Calculated properties

Compound & Symmetry & Method & Remark & Net moment per formula unit [μB] \\
\hline
cubic perovskite TlMnCl3 & Pm-3m & DD-RSH-CAM & - & 0.00 \\
Ca3Mn2O6 & R-3c & PBE+U & another spin order may be lower & 2.00 \\
tetragonal NbNi$_{8}$ & I4/mmm & hybrid DFT (HSE06) & - & 3.77 \\
rhombohedral Sr$_{2}$LaN$_{2}$ & R$\bar{3}$m & r2SCAN+rVV10 & - & 0.00 \\
monoclinic NdCu₂O₄ & C2/c & DFT (r2SCAN) & 4f moments left out & 0.00 \\
Y2ScPt & Pnma & DFT (r2SCAN) & - & 0.00 \\
hexagonal NdNiPdAl$_{3}$ & P6$_{3}$/mmc & DFT (PBEsol) & another spin order may be lower & 3.39 \\
cubic Li$_{2}$AgTl & F$\bar{4}$3m & DFT (r2SCAN) & - & 0.00 \\
MoAlSi & Fdd2 & BEEF-vdW & - & 0.00 \\
monoclinic CuHfVO$_{5}$ & C2/m & DFT (r2SCAN) & - & 0.00 \\
orthorhombic Gd$_{2}$Pt & Pnma & DFT (r2SCAN) & - & 15.23 \\
triclinic HgV$_{2}$P$_{4}$O$_{14}$ & P$\bar{1}$ & PBE+U & - & 4.00 \\